PBEsol+DMFT gives AlPt2Ti (P4/mmm, tetragonal) an electronic heat capacity coefficient γ of 8.084 mJ/(mol K²).